crystal; symmetry; theory; result; experimental value
SrInSe2; P1; r2SCAN+rVV10 shifted to the HSE06 gap; "refractive index at 589 nm in a direction 14° from the a axis 2.73; principal refractive index at 589 nm (22° from b) 2.76; refractive index at 589 nm at 41° to the c axis 3.01"; -
DyAsTe; Pnma; r2SCAN shifted to the HSE06 gap; "RI at 589 nm (along a) 4.71; RI at 589 nm (along b) 4.82; real part of the refractive index for E ∥ c at 589 nm 3.69"; -
tetragonal OsK2Cl4F2; I4/mmm, tetragonal; r2SCAN+rVV10 shifted to the HSE06 gap; "ordinary refractive index at 589 nm 1.84; real part of the refractive index for E ∥ c at 589 nm 1.72"; -
orthorhombic GaSF; Pmn21, orthorhombic; r2SCAN+rVV10 shifted to the HSE06 gap; "RI at 589 nm (along a) 2.12; RI at 589 nm (along b) 1.91; real part of the refractive index for E ∥ c at 589 nm 2.01"; -
rhombohedral PbNiSe2O8; R-3, rhombohedral; r2SCAN+U shifted to the HSE06 gap; "ordinary refractive index at 589 nm 2.02; real part of the refractive index for E ∥ c at 589 nm 1.95"; -
tetragonal PdRb2F4; P4/mmm, tetragonal; r2SCAN shifted to the HSE06 gap; "ordinary refractive index at 589 nm 1.53; real part of the refractive index for E ∥ c at 589 nm 1.50"; -
Cs2SnI4; I4/mmm; r2SCAN+rVV10 shifted to the HSE06 gap; "ordinary refractive index at 589 nm 2.54; real part of the refractive index for E ∥ c at 589 nm 2.21"; -
CsPH; P1; r2SCAN+rVV10 shifted to the HSE06 gap; "refractive index at 589 nm at 35° to the c axis 1.91; refractive index at 589 nm in a direction 7° from the a axis 1.94; principal refractive index at 589 nm (43° from b) 2.15"; -
tetragonal SnCd2SiAs4; I-4, tetragonal; r2SCAN+rVV10 shifted to the HSE06 gap; "ordinary refractive index at 589 nm 4.32; real part of the refractive index for E ∥ c at 589 nm 4.42"; -
triclinic Hf2ON2; P1, triclinic; r2SCAN shifted to the HSE06 gap; "refractive index at 589 nm at 11° to the c axis 2.56; refractive index n for 589 nm light polarised nearly perpendicular to (010) 2.56; refractive index at 589 nm in a direction 30° from the a axis 2.59"; -
RbHg2MnBr8; P-1; r2SCAN+U+rVV10 shifted to the HSE06 gap; "principal refractive index at 589 nm (42° from b) 2.13; refractive index at 589 nm at 39° to the c axis 2.06; refractive index at 589 nm in a direction 50° from the a axis 2.88"; -
KCrS3; Immm; r2SCAN+rVV10 shifted to the HSE06 gap; "RI at 589 nm (along a) 3.05; RI at 589 nm (along b) 2.45; real part of the refractive index for E ∥ c at 589 nm 3.45"; -
K3RuO3; Cmcm; r2SCAN shifted to the HSE06 gap; "RI at 589 nm (along a) 1.99; RI at 589 nm (along b) 1.90; real part of the refractive index for E ∥ c at 589 nm 1.86"; -
body-centered orthorhombic beryllium hydride; -; r2SCAN shifted to the HSE06 gap; "RI at 589 nm (along a) 1.75; RI at 589 nm (along b) 1.77; real part of the refractive index for E ∥ c at 589 nm 1.75"; BeH2 (phase not stated): refractive index = 1.648 (at 589 nm)
rhombohedral YKPo2; R-3m, rhombohedral; r2SCAN+rVV10 shifted to the HSE06 gap; "ordinary refractive index at 589 nm 3.32; real part of the refractive index for E ∥ c at 589 nm 2.83"; -
TiTaSbO6; P-1; r2SCAN shifted to the HSE06 gap; "refractive index at 589 nm in a direction 15° from the a axis 2.33; refractive index at 589 nm at 28° to the c axis 2.36; principal refractive index at 589 nm (32° from b) 2.45"; -
orthorhombic CdCs2Te2; Ibam, orthorhombic; r2SCAN+rVV10 shifted to the HSE06 gap; "RI at 589 nm (along a) 2.30; RI at 589 nm (along b) 2.32; real part of the refractive index for E ∥ c at 589 nm 2.43"; -
orthorhombic MnSe (manganese selenide); Amm2, orthorhombic; r2SCAN shifted to the HSE06 gap; "RI at 589 nm (along a) 2.88; RI at 589 nm (along b) 2.80; real part of the refractive index for E ∥ c at 589 nm 2.77"; MnSe (Fm-3m): refractive index = 3.12 (at 589 nm), refractive index = 2.83 (extrapolated to infinite wavelength)
rhombohedral In2SmKI6; R3, rhombohedral; r2SCAN+rVV10 shifted to the HSE06 gap; "ordinary refractive index at 589 nm 2.30; real part of the refractive index for E ∥ c at 589 nm 2.22"; -
triclinic C12H14I6N2; P-1, triclinic; r2SCAN+rVV10 shifted to the HSE06 gap; "principal refractive index at 589 nm (35° from b) 1.93; refractive index at 589 nm in a direction 5° from the a axis 2.04; refractive index at 589 nm at 25° to the c axis 3.73"; -
tetragonal ordered AlSb0.5P0.5; I-42d, tetragonal; r2SCAN+rVV10 shifted to the HSE06 gap; "ordinary refractive index at 589 nm 3.31; real part of the refractive index for E ∥ c at 589 nm 3.29"; -
monoclinic AlPS4 (aluminum thiophosphate); C2/m, monoclinic; r2SCAN+rVV10 shifted to the HSE06 gap; "refractive index (589 nm, nearly ⊥ ab plane) 2.31; RI at 589 nm (along b) 2.51; refractive index at 589 nm in a direction 7° from the a axis 2.61"; -
monoclinic ScTaO4 (scandium tantalate); C2/c, monoclinic; r2SCAN shifted to the HSE06 gap; "RI at 589 nm (along b) 2.12; refractive index at 589 nm in a direction 59° from the a axis 2.16; refractive index at 589 nm at 17° to the c axis 2.25"; -
trigonal ULu2Ba3O9; P-3m1, trigonal; r2SCAN shifted to the HSE06 gap; "ordinary refractive index at 589 nm 2.03; real part of the refractive index for E ∥ c at 589 nm 2.04"; -
tetragonal GeVO4; I-4, tetragonal; r2SCAN+U shifted to the HSE06 gap; "ordinary refractive index at 589 nm 1.76; real part of the refractive index for E ∥ c at 589 nm 1.75"; -
Cs2CoVS4; Fddd; r2SCAN+rVV10 shifted to the HSE06 gap; "RI at 589 nm (along a) 2.64; RI at 589 nm (along b) 2.16; real part of the refractive index for E ∥ c at 589 nm 2.13"; -
monoclinic C2H12CuN8O8; C2/c, monoclinic; r2SCAN+rVV10 shifted to the HSE06 gap; "RI at 589 nm (along b) 1.76; refractive index at 589 nm nearly parallel to a* 1.89; refractive index at 589 nm at 5° to the c axis 1.92"; -
triclinic C10H8N2O4S; P-1, triclinic; r2SCAN+rVV10 shifted to the HSE06 gap; "principal refractive index at 589 nm (36° from b) 1.53; refractive index at 589 nm in a direction 13° from the a axis 2.03; refractive index at 589 nm at 37° to the c axis 2.21"; -
monoclinic GaAuS2; Cc, monoclinic; r2SCAN shifted to the HSE06 gap; "RI at 589 nm (along b) 2.74; refractive index at 589 nm at 20° to the c axis 2.76; refractive index at 589 nm in a direction 21° from the a axis 2.86"; -
tetragonal AmCmV2O8; I-4m2, tetragonal; r2SCAN shifted to the HSE06 gap; "ordinary refractive index at 589 nm 2.03; real part of the refractive index for E ∥ c at 589 nm 2.18"; -
orthorhombic TiLaCaO4; Aem2, orthorhombic; r2SCAN+U shifted to the HSE06 gap; "RI at 589 nm (along a) 3.34; RI at 589 nm (along b) 3.13; real part of the refractive index for E ∥ c at 589 nm 2.24"; -
monoclinic C22H27Cl2NSn; C2, monoclinic; r2SCAN+rVV10 shifted to the HSE06 gap; "refractive index at 589 nm at 19° to the c axis 1.78; refractive index at 589 nm in a direction 60° from the a axis 1.80; RI at 589 nm (along b) 1.80"; -